DFT results

orthorhombic Co4Ir5 (No. 71)
functional: r2SCAN
d ln μ/d ln V of the magnetic moment μ: 1.29
bulk modulus (K): 279 GPa

rhombohedral Ta4W (No. 166)
functional: PET-OMat-S (machine-learned potential)
remark: without LO-TO splitting
maximum zone-center phonon frequency (no LO-TO splitting): 159 cm-1

trigonal SrMgPt2Ge2 (No. 164)
functional: r2SCAN
n(Pt 5d) per atom summed over filled states: 9.2
normalized first moment of the occupied Pt 5d projected density of states about EF: -3.59 eV
n(Ge 4s) per atom summed over filled states: 1.6
normalized first moment of the occupied Ge 4s projected density of states about EF: -9.00 eV
n(Ge 4p) per atom summed over filled states: 3.3
normalized first moment of the occupied Ge 4p projected density of states about EF: -3.42 eV

Ag6TaNbTe8 (P-4m2), Mn substituting for Ag (site 1 of 3), 1 in 12
functional: PBEsol+DMFT
largest lasting magnetic moment of any d shell in the paramagnetic regime: 4.520 Bohr magnetons
largest instantaneous d-electron local moment: 4.581 Bohr magnetons

orthorhombic PdBi2 (No. 58), (101) surface
functional: r2SCAN
vacuum work function: 4.30 eV

tetragonal InAl2NP2 (No. 119)
functional: mBJ
conduction-band effective mass: 0.18 m_0

Ca4RhZn (C2/c)
functional: r2SCAN
calculated band gap Eg: 0.00 eV

orthorhombic MnVSiO4 (No. 62)
functional: r2SCAN+U
shear modulus G: 64 GPa
Young's modulus: 166 GPa

HfZrTiNi3PdAs4 (Pm), holes
functional: HSE06 + SOC
S (900 K, doping 1e+18 cm⁻³): -13 μV K⁻¹
S (900 K, doping 1e+19 cm⁻³): -12 μV K⁻¹
S (900 K, doping 1e+20 cm⁻³): -4 μV K⁻¹
S (900 K, doping 1e+21 cm⁻³): 38 μV K⁻¹

hexagonal LuCuGe (No. 186), no spin
functional: r2SCAN+rVV10
shear modulus G: 71.9 GPa
Young's modulus: 177 GPa

VMoSi2Ge2 (Cm)
functional: PET-OMat-S (machine-learned potential)
bulk modulus B0: 161 GPa

orthorhombic Gd2YMg3Rh2Cu (No. 38)
functional: r2SCAN
DOS at EF: 0.62 per eV per atom

tetragonal Rb2VBr2Cl4 (No. 139)
functional: r2SCAN+U+rVV10 shifted to the HSE06 gap
refractive index perpendicular to the c axis at 589 nm: 2.14
refractive index nc at 589 nm: 2.26

sperrylite (PtAs2)
functional: r2SCAN
wavenumber ν̃ of the most intense IR line: 246 cm-1
infrared intensity IIR of the strongest IR-active phonon: 205 km/mol
infrared intensity sum: 502 km/mol
highest polar LO phonon frequency: 253 cm-1

monoclinic SrCoRuO5 (No. 15)
functional: r2SCAN+U
avg. Bader vol. (Sr): 16.3 Å^3
avg. Bader vol. (Co): 9.8 Å^3
avg. Bader vol. (Ru): 9.7 Å^3
avg. Bader vol. (O): 13.4 Å^3

Y6AsTe3Se2 (C2/m)
functional: r2SCAN+rVV10
heat of formation: -1.81 eV atom⁻¹

orthorhombic CaPd5Ge2 (No. 71)
functional: r2SCAN
shortest Pd–Ge distance: 2.42 Å
shortest Ca–Ge distance: 3.19 Å

monoclinic CdSnAsP (No. 9), 119Sn Mössbauer parameters
functional: r2SCAN+rVV10
Sn isomer shift relative to CaSnO3 or SnO2: 1.70 mm/s
quadrupole splitting ΔEQ of Sn: -0.03 mm/s
Vzz(Sn): 0.29 ×10²¹ V/m²
EFG asymmetry parameter η at the Sn site: 0.86

orthorhombic FeCo2B (No. 62)
functional: r2SCAN
plasma energy: 3.27 eV
vF,rms: 2.57 ×10⁵ m/s
figure of merit ρ0λ: 15.7 ×10⁻¹⁶ Ω m²
min. plasma freq.: 2.70 eV
largest principal plasma frequency: 3.57 eV
resistivity–mean free path product along the best axis: 12.7 ×10⁻¹⁶ Ω m²

Ga2AlN2As (P3m1)
functional: LDA
electronic density of states near the Fermi level (within about 0.4 eV): 0.126 states/eV per atom

Fm-3m Th(111) on P42/mnm CoF2(100)
functional: r2SCAN+rVV10 with HSE06 band edges
remark: this method failed a lab check: a barrier's change between two metals on one substrate
n-type SBH: 1.75 eV
p-type SBH: 3.22 eV

monoclinic Rb2Ca2NpO6 (No. 12)
functional: r2SCAN+U
n(O 2p) per atom summed over filled states: 4.9
occupied O 2p band center relative to the valence band maximum: -1.59 eV

monoclinic Pd3Cu4Au2 (No. 12)
functional: r2SCAN
avg. Bader vol. (Pd): 15.4 Å^3
avg. Bader vol. (Cu): 11.1 Å^3
avg. Bader vol. (Au): 17.7 Å^3

MgC2 (P42/mnm)
functional: HSE06
calculated band gap Eg: 3.79 eV

orthorhombic Hf3VSi4 (No. 47)
functional: PET-OMat-S (machine-learned potential)
average volume per atom: 16.6 Å³ per atom

Hf2SnSiO8 (Cmm2)
functional: r2SCAN
average volume per atom: 11.1 Å³ per atom

tetragonal Hf2NbFe5B2 (No. 127)
functional: r2SCAN
total ms (with SOC): 1.12 μB per formula unit

orthorhombic Ti3C2N (No. 71), neutral vacant N site (Va_N), N-rich
functional: r2SCAN
ΔEf without atomic relaxation: 3.56 eV
change in net magnetic moment: 0.0 Bohr magnetons

rock-salt KH, Nd substituting for K (Nd_K), in equilibrium with the phases into which the crystal would decompose
functional: r2SCAN with HSE06 band edges
formation energy with the Fermi level at midgap: 0.74 eV

tetragonal AgO
functional: HSE06
calculated lowest direct bandgap: 1.13 eV
calculated band gap in the presence of spin-orbit coupling: 0.93 eV
experimental value: AgO (monoclinic, P21/c): band gap = 0.7 eV

triclinic Ni3OF5 (No. 1)
functional: HSE06
calculated band gap Eg: 2.86 eV

triclinic CdGe2O5 (No. 2)
functional: r2SCAN
εs: 12.9